First-principles data

crystal, symmetry, case, method, remark, result
RbKThCl6, P-31c, -, HSE06, -, theoretical band gap Eg 6.74 eV
half-Heusler LiMgBi, -, -, r²SCAN+rVV10 and r²SCAN, -, electron Fröhlich parameter αe 0.182; electron-polaron binding energy Eb 5.7 meV; electron effective mass including polaronic renormalisation 0.074 m₀; hole Fröhlich coupling constant 0.457; Eb (hole polaron) 14 meV; polaron-renormalised hole mass 0.47 m₀
LiLa2C3O9F, P-6m2, -, r²SCAN, -, density 4.239 g/cc; average nearest-neighbor distance 1.540 Å; a-axis lattice constant 5.063 Å; c-axis length 8.536 Å; mean bond length between the Li site and its 6 nearest neighbours 2.269 Å
Mg2CdZnTe3Se, Pmm2, -, r²SCAN, -, mean clamped-ion dielectric constant 6.037; orientationally averaged refractive index in the long-wavelength limit 2.457
Rb2NpSe3, C2/m, -, r²SCAN+rVV10, -, volume 33.0 Å^3/atom
Zr2Si3C4Ge, I-4m2, -, r²SCAN, -, volume 14.5 Å^3/atom
Ti2TaNbBi2, P4mm, 1/1 SL, PBEsol, -, Hill-averaged shear modulus GH 71.68 GPa; polycrystalline Young's modulus (Hill) 182.2 GPa; Γ-point frequency of the computational cell's topmost phonon branch 263.4 cm⁻¹; VRH Poisson's ratio 0.271; longitudinal wave velocity of the polycrystalline aggregate 4.489 km s⁻¹; polycrystalline shear wave velocity 2.516 km s⁻¹
RhPt3Ge4, Pm, -, r²SCAN, -, ε2^inter(3 eV) 17; ε2^inter(5 eV) 12
Ag3TaTe4, P-43m, -, r²SCAN+rVV10 and r²SCAN, -, hole Fröhlich coupling constant 0.242; Eb (hole polaron) 3.3 meV; polaron-renormalised hole mass 0.60 m₀; effective longitudinal optical phonon frequency 14 meV
L12 PuPt3, -, -, r²SCAN, -, PDOS(EF) of plutonium 6d orbitals per eV per atom of Pu 0.14; PDOS(EF) of plutonium 5f orbitals per eV per atom of Pu 3.60; PDOS(EF) of platinum 5d orbitals per eV per atom of Pt 0.17
o-zirconium(IV) nitride, -, "vacant nitrogen site, on the 4c site with fractional coordinates (0.01, 0.25, 0.77)", r²SCAN with HSE06 band edges, further charges may be stable, "ZPL energy for hole capture by the +2 charge state 1.18 eV; relaxation energy E_rel (hole capture, initial charge +2) 0.45 eV; average phonon energy ⟨ħω⟩ for hole trapping at a defect of charge +2 50 meV; Huang–Rhys factor S (lower bound, hole capture, q = +2) 9.0; classical NMP hole-capture barrier (initial charge state +2) 0.29 eV; photoluminescence peak energy for radiative recombination of a valence-band hole with the defect in charge state +2 0.72 eV"
Mg3Ti2O7, Cmc21, -, r²SCAN, -, average self-force constant of Mg 153 N/m; average self-force constant of Ti 357 N/m; average self-force constant of O 210 N/m
CaZnSi, Pnma, -, HSE06, -, theoretical band gap Eg 0.00 eV
Ba2Mg4InSn3, P-4m2, -, r²SCAN, -, ε2^inter(0.5 eV) 15; ε2^inter(0.75 eV) 11; ε2^inter(1 eV) 12; ε2^inter(1.25 eV) 12; ε2^inter(1.5 eV) 13; ε2^inter(2 eV) 15
benitoite-type BaSnSi3O9, -, "phosphorus-on-silicon substitution, in the growth limit that most favours this defect", r²SCAN with HSE06 band edges, -, ΔEf(q = +1) with the Fermi energy at the VBM -2.79 eV; ΔEf(q = -1) with the Fermi energy at the VBM 7.28 eV
Ce3CuGeS7, P63, temp. 600 K, r²SCAN, -, median MFP of heat-carrying phonons 24 nm; thermal-conductivity-weighted median phonon group velocity 2.4 km s⁻¹; median τph (heat carriers) 8.1 ps
SrPdSn6, Amm2, -, r²SCAN, -, electric field gradient Vzz at Sr -1.13 ×10²¹ V/m²; ηQ(Sr) 0.25; Sr quadrupolar coupling constant CQ (absolute value) 8.35 MHz; highest-frequency Sr NQR line 1.39 MHz; electric field gradient Vzz at Pd -1.72 ×10²¹ V/m²; ηQ(Pd) 0.77
Cu3(TeO3)2Br2, C2/m, temp. 300 K, r²SCAN+rVV10, -, ω at 50% κph accumulation (100 nm grains) 43 cm⁻¹; ω at 90% κph accumulation (100 nm grains) 176 cm⁻¹
ZnNbO3F, C2/m, -, r²SCAN, -, single-crystal elastic constant C44 37.8 GPa; single-crystal elastic constant C55 32.3 GPa; single-crystal elastic constant C66 15.0 GPa; single-crystal elastic constant C15 10.5 GPa; single-crystal elastic constant C25 -3.1 GPa; single-crystal elastic constant C35 -5.1 GPa
ScHf7Zr2, Cmmm, -, r²SCAN, -, σ_abs/V for a small spherical nanoparticle in water at λ = 400–700 nm 14 μm²/μm³; σ_abs/V for a small spherical nanoparticle in water at λ = 700–1350 nm 5.2 μm²/μm³
LiBaAgSiS4, I-4, -, r²SCAN, -, ΔE_hull 0.0 meV atom⁻¹; cohesive energy per atom 4.21 eV per atom; density 3.77 g/cc
CdSc3O, Pm-3m, -, PBEsol, -, lowest zone-center optical phonon frequency (negative if imaginary) 143.9 cm⁻¹
HgCdO2 (101), Pmma, -, r²SCAN+rVV10, -, surface energy σ 0.74 J/m^2
CdZn2SSe2, Cm, -, PBEsol, doubtful, mean clamped-ion dielectric constant 7.184; directionally averaged lattice thermal conductivity κL at 300 K 8.020 W/m-K; orientation-averaged phonon thermal conductivity at 300 K for isotopically pure material 8.219 W/m-K; orientationally averaged refractive index in the long-wavelength limit 2.680